Computed values

Mg2OF2 (space group R-3m) | r²SCAN+rVV10 | total spin moment: 0.00 μB per formula unit
KLaCu2Sb2 (space group P-3m1) | DFT (LDA) | net magnetic moment: 0.00 μB/formula unit
Sc3Zr2Pt3 (space group P63/mcm) | DFT (r2SCAN) (remark: the magnetic order is undecided) | net magnetic moment: 0.00 μB per formula unit
ScFe5 (space group P6/mmm) | DFT (LDA) (remark: another spin order may be lower) | net moment per formula unit: 8.22 μB
La3CdAlS7 (space group #173) | DFT (r2SCAN) | net moment m per formula unit: 0.00 μB
Cs2RuO4 (space group Pnma) | DFT (r2SCAN) | total spin moment: 0.00 μB per formula unit
RbV3O8 (space group #11) | DFT (r2SCAN) | net moment per formula unit: 0.00 μB
Hf15SbN8 (space group #44) | DFT (r2SCAN) | magnetic moment per formula unit: 0.00 μB
SrCaFeGeO6 (space group #129) | PBEsol+SOC (remark: another spin order may be lower) | total magnetic moment: 3.59 μB/formula unit
VFeRhPt (space group #47) | PBEsol+SOC (remark: doubtful) | net moment per formula unit: 1.72 μB
Au6In3Pb (space group #164) | r²SCAN+rVV10 | total spin moment: 0.00 μB/formula unit
NdNi4Ga6 (space group #187) | DFT (r2SCAN) (remark: 4f moments left out) | magnetic moment: 0.00 μB per formula unit